Computed values

r2SCAN gives the (010) facet of SrLiBS3 in Pnma (terminated by half a plane of Li over S, from the bulk band edges) an E_vac − E_CBM of 2.8 eV.
HSE12 predicts that the (110) surface of Rb2OsF6 in Fm-3m (12.2 Å film) (remark: doubtful: this k-mesh is coarse for a metal) has an E_vac − E_CBM of 3.8 eV.
HSE06 predicts that the (111) facet of NiS6F2 in C2/m (terminated by F (out of SF) over Ni, F (out of SF) and S, from the bulk band edges) has an E_vac − E_CBM of 4.0 eV.
HSE06 predicts that the (010) surface of NaPr2IrO6 in P21/c (ending in O over O, from the bulk band edges) (remark: 4f levels left out) has an E_vac − E_CBM of 4.0 eV.